Calculations on AuBaCeSSe2 (Cmcm, #63) with r²SCAN+rVV10 yield an absolute local spin moment on Ce including SOC of 0.99 μB. With r²SCAN+U+rVV10, we obtain for BrCl3MnTl2 (Immm, #71) an absolute local spin moment on Mn including SOC of 4.41 μB.